crystal & space group & system & method & result \\
\hline
BiSe$_{2}$ (bismuth diselenide) & C2/m & - & r2SCAN+rVV10 & Pugh ratio (K/G) 2.78; longitudinal sound velocity v$_{L}$ 2.40 km s⁻¹; transverse wave speed c$_{T}$ 1.18 km s⁻¹; average sound velocity 1.33 km s⁻¹; θ$_{Debye}$ 128 K; lower limit of lattice thermal conductivity 0.28 W m-1 K-1 \\
ZnCdSSe & Cm & at 1.5 GPa & DFT-PBEsol & lowest ω$_{opt}$(Γ) (< 0 if imaginary) 37.30 cm⁻¹ \\
MgZrIn2 & Cmmm & - & DFT-r2SCAN & Bader volume averaged over Mg sites 7.7 Å³; Bader volume averaged over Zr sites 19.8 Å³; Bader volume averaged over In sites 30.2 Å³ \\
KCaAs & P4/nmm & - & DFT-HSE06 & theoretical E$_{g}$ 2.14 eV \\
Be12Nb & I4/mmm & neutral Be vacancy (14-fold site), 52-atom cell, Nb-rich & DFT-PBEsol & formation enthalpy 1.58 eV \\
orthorhombic SrH$_{2}$(100) on top of tetragonal CaMoO$_{4}$(001) & - & - & r2SCAN+rVV10 & W$_{sep}$ 1.06 J/m^2; shortest nearest-neighbor distance across the interface 2.38 Å; interface dipole Δ -0.49 eV \\
HfZr$_{4}$C$_{4}$P & I4/mmm & - & DFT-PBEsol & ΔH$_{f}$ -0.92 eV per atom \\
film of orthorhombic Sb$_{2}$Se$_{3}$(100) on tetragonal LaOF(100) & - & - & r2SCAN+rVV10 with HSE06 band edges & valence-band offset (Sb$_{2}$Se$_{3}$ minus LaOF) 2.08 eV; conduction-band offset (Sb$_{2}$Se$_{3}$ minus LaOF) -2.98 eV \\